With r²SCAN+rVV10, we obtain for TiRu(110) [Pm3̄m] on GeTe(112̄0) [R3m] (remark: this method failed a lab check: work of separation) a work of separation of 2.47 J/m².
With r²SCAN+rVV10, we obtain for CuTe(001) [Pmmn] on As₂Se₃(010) [P2₁/c] (remark: this method failed a lab check: work of separation) a work of separation of 0.27 J/m².